{"compound": "1L-WS2/TaSe2", "method": "r2SCAN+rVV10", "W_ad (unrelaxed) [J m-2]": 0.304, "height of the monolayer above the substrate surface [Å]": 3.38, "work function Φ of the contact [eV]": 5.62, "vacuum level shift on adding the 2D layer [eV]": -0.125}